| formula | space group | system | functional | remark | result |
|---|---|---|---|---|---|
| Ge2SeTe | R-3m | - | hybrid DFT (HSE06) | - | volume 24.2 Å³ per atom |
| monoclinic TiPd6Au2 | C2/m | - | DFT (r2SCAN) | - | electrons per atom (filled shells, Ti 3d) 2.6; band centre from the Fermi level (filled shells, Ti 3d) -2.68 eV; electrons per atom (filled shells, Pd 4d) 9.3; band centre from the Fermi level (filled shells, Pd 4d) -2.66 eV; electrons per atom (filled shells, Au 5d) 9.6; band centre from the Fermi level (filled shells, Au 5d) -4.68 eV |
| cubic AsTe | Fm-3m | compare: mixture | BEEF-vdW against the same mixture relaxed again | - | energy in BEEF-vdW above the mixture of its competing phases 148 meV per atom |
| Mg6PdSb2 | P-62m | - | DFT (r2SCAN) | metallic, and in good metals electrons carry most of the heat | bulk over shear modulus 2.57; longitudinal sound speed 4.41 km/s; transverse sound speed 2.23 km/s; mean sound speed 2.50 km/s; Debye temperature 266 K; minimum lattice thermal conductivity 0.63 W/(m K) |